| compound | space group | system | theory | result |
|---|---|---|---|---|
| monoclinic CsLaCuO3 | C2/m, #12 | - | r2SCAN | total magnetic moment per atom 0.00 μB/atom |
| monoclinic AgCuGa2Te2Se2 | C2, #5 | selenium-on-tellurium antisite (Se_Te), growth conditions giving the lowest defect formation energy | r2SCAN+rVV10 with HSE06 band edges | midgap formation energy 0.00 eV |